Compound & Space group & Functional & Result \\
\hline
GeSc2Te4 & F222 & LDA & volume of the unit cell 764.3 Å³; number of atoms in the cell 28 \\
ordered CsCl$_{0.2}$Br$_{0.8}$ & I4/m, #87 & BLYP & volume of the conventional unit cell (20 atoms) 1022 Å³; volume per atom 51.10 Å³ \\
GaAl$_2$As$_2$Sb & P3m1, #156 & PBE & unit cell volume 155.2 Å³; number of formula units Z 1 \\
ErCoC & P4$_2$/mmc, #131 & MACE-MPA-0 (machine-learned potential) & unit-cell volume 88.02 Å³; number of atoms in the cell 6 \\
Li$_2$CuVO$_4$ & Pmn2$_1$, #31 & HSE06 & unit cell volume 175.4 Å³; number of formula units Z 2; volume per atom 10.96 Å³ \\
Y$_6$CoAs$_2$ & Imm2, #44 & r2SCAN & volume of the conventional unit cell 891.7 Å³; number of atoms in the cell 36; volume per atom 24.77 Å³ \\
BaSiAs2O8 & C2/m & HSE06 & unit cell volume (24 atoms) 325.1 Å³ \\
Nb5W & C2/m & r2SCAN & volume of the unit cell (Z = 2) 211.2 Å³ \\
Li$_2$SrTl & Fm$\bar{3}$m, #225 & PBE & unit-cell volume (Z = 4) 401.8 Å³ \\
Ga$_5$AlN$_6$ & P31m, #157 & GFN1-xTB (tight binding) & volume of the conventional unit cell 154.2 Å³; number of atoms in the cell 12 \\
ordered Mg$_{0.25}$Cd$_{0.75}$Te & R3m, #160 & r2SCAN & volume of the conventional unit cell (hexagonal axes, 24 atoms) 837.1 Å³; volume per atom 34.88 Å³ \\
ZrVSe$_2$ & P$\bar{3}$m1, #164 & r2SCAN & unit cell volume 76.76 Å³; number of atoms in the cell 4 \\
Hf$_3$Ti$_3$CuTe$_2$ & P$\bar{6}$2m, #189 & r2SCAN & cell volume V (Z = 1) 174.6 Å³ \\
Bi$_8$Se$_3$ & R$\bar{3}$m, #166 & r2SCAN+rVV10 & conventional cell volume (hexagonal axes, Z = 3) 1067 Å³ \\
alpha-Ti & P63/mmc & PET-OMat-S (machine-learned potential) & volume of the unit cell (2 atoms) 34.67 Å³ \\
wurtzite-derived Zn$_2$SbN$_3$ & - & HSE06 & conventional cell volume (24 atoms) 312.2 Å³; volume per atom 13.01 Å³ \\
KGe$_2$Te$_4$ & Cm, #8 & r2SCAN+rVV10 & unit cell volume (Z = 4) 998.8 Å³; volume per atom 35.67 Å³ \\
Li2PbMoO6 & R3 & r2SCAN+rVV10 & unit cell volume (hexagonal axes) 322.8 Å³; number of formula units Z 3; volume per atom 10.76 Å³ \\
zinc-blende MgTe & - & PBEsol+D3(BJ) & volume of the conventional unit cell 259.0 Å³; number of formula units Z 4 \\
LuBi$_3$(AsO$_4$)$_4$ & P$\bar{4}$m2, #115 & r2SCAN & volume of the unit cell 331.4 Å³; number of formula units Z 1 \\
PTaC$_2$ & R3m, #160 & PBEsol+D3(BJ)+SOC & cell volume (hexagonal axes, Z = 3) 135.1 Å³ \\
Rb$_2$CuAuCl$_2$Br$_4$ & I4/mmm, #139 & MACE-MPA-0+D3(BJ) (machine-learned potential) & unit-cell volume 603.1 Å³; number of formula units Z 2 \\
CsLi3(NO3)4 & R32 & r2SCAN & unit-cell volume (hexagonal axes) 735.6 Å³; number of atoms in the cell 60 \\
Ag$_7$Cu & P4/mmm, #123 & EAM (force field) & unit-cell volume 131.4 Å³; number of formula units Z 1 \\
Mn$_3$Co$_3$Ga$_2$ & Pmmm, #47 & r2SCAN & conventional cell volume 102.1 Å³; number of formula units Z 1 \\
CaAu$_4$In$_2$ & I4/mmm, #139 & PBEsol & unit-cell volume (14 atoms) 282.9 Å³; volume per atom 20.21 Å³ \\
MnGe & P6$_3$/mmc, #194 & r2SCAN & volume of the unit cell 65.20 Å³; number of formula units Z 2 \\
SnGeC2 & Amm2 & vdW-DF3-opt1 & volume of the unit cell 152.8 Å³; number of formula units Z 2 \\
hcp Zn & - & PBE & conventional cell volume 30.06 Å³; number of atoms in the cell 2; volume per atom 15.03 Å³ \\
Ag & - & PBE & volume of the unit cell 71.40 Å³; number of atoms in the cell 4; volume per atom 17.85 Å³ \\
SrMgZn4P4 & P21/m & r2SCAN & cell volume (20 atoms) 379.0 Å³ \\
Hf2ZrTiSi4 & Pm & PBE & unit-cell volume 134.3 Å³; number of formula units Z 1 \\